DFT results

Compound & Space group & Case & Functional & Remark & Result \\
\hline
Rb2Cu(CO3)2 & C2/m & - & r2SCAN+U & - & field gradient Vzz (Rb) 2.74 ×10²¹ V/m²; field gradient's asymmetry (Rb) 0.61; quadrupole coupling size (Rb) 8.84 MHz; highest NQR line (Rb) 4.68 MHz; field gradient Vzz (Cu) -7.39 ×10²¹ V/m²; field gradient's asymmetry (Cu) 0.03 \\
Cu7Fe & I4/mmm & - & DFT (PBEsol) & - & density of states within about 0.4 eV of the Fermi level 0.678 states/eV per atom; largest spin moment on one atom 2.573 μB \\
Ti2TlC MAX phase & - & (0001) slab, terminated by Ti over C and, on the other side, terminated by Tl over Ti & r2SCAN meta-GGA & - & mean surface energy 1.83 J/m²; mean tensile surface stress averaged over directions 1.8 N/m \\
ordered Sc0.25Ga0.75N & Cm & Mg_Sc & HSE06 hybrid DFT & further charges may be stable & zero phonon line (electron capture at charge 0) 2.81 eV; relaxation energy (electron capture at charge 0) 0.57 eV; mean phonon energy (electron capture at charge 0) 63 meV; lower bound on the Huang Rhys factor (electron capture at charge 0) 9.1; classical barrier to nonradiative capture (electron capture at charge 0) 2.18 eV; emission peak if radiative (electron capture at charge 0) 2.24 eV \\
Y2MgAu4In & P4/mmm & - & r2SCAN meta-GGA & - & absorption of a small sphere in water (400 to 700 nm) 30 μm²/μm³; absorption of a small sphere in water (700 to 1350 nm) 3.5 μm²/μm³ \\
ZrAgIn & P63/mmc & - & DFT (PBEsol) & - & energy of formation -0.25 eV per atom \\
Cd6PtAg & Amm2 & - & PET-OMat-S (machine-learned potential) & - & energy of formation -0.13 eV per atom \\
non-crystalline Zr0.67Hf0.25Si0.08O2 & - & - & r2SCAN+rVV10 & a learned potential made the glass; this method failed its lab check; its conductivities tend to be low & Allen-Feldman thermal conductivity at 300 K 0.947 W/(m K); thermal diffusivity at 300 K 0.374 mm²/s \\
Y2CTe & P63/mmc & - & HSE06 hybrid DFT & - & density 5.93 g/cm³; energy above competing phases -36 meV/atom \\
MgIrRhAl & F-43m & - & r2SCAN meta-GGA & - & density of states within about 0.2 eV of the Fermi level 0.242 states/eV per atom; mean Fermi velocity 10.13 10⁵ m/s; Drude plasma energy (mean over directions) 6.803 eV; resistivity times mean free path, ρλ (mean over directions) 10.67 10⁻¹⁶ Ω m² \\
Hf3PtN & Cmcm & - & r2SCAN meta-GGA & - & absorption of a small sphere in water (400 to 700 nm) 18 μm²/μm³; absorption of a small sphere in water (700 to 1350 nm) 5.0 μm²/μm³ \\
Mg2SnPbS2Se2 & Cm & uniaxial strain ∥ [001]: -1% & DFT (PBEsol) & without LO-TO splitting & top optical phonon 290 cm⁻¹ \\
CaZnSi2N4 & I-4 & - & DFT (PBEsol) & doubtful & hole mass (harmonic mean over directions) 3.065 m_e \\
Y7Fe4C9 & C2/m & - & r2SCAN meta-GGA & - & energy of formation -0.37 eV per atom \\
B2NOF7 & P1 & - & BSE on r2SCAN & - & linear dichroism of the O K edge 15.35 Mb; depth of the O K edge's first peak under the conduction band by the Bethe-Salpeter equation 8.3 eV \\
TmPtP & P-6m2 & (0001) slab, terminated by a half-occupied layer of Tm over PtP & r2SCAN meta-GGA & - & tensile surface stress averaged over directions -0.9 N/m \\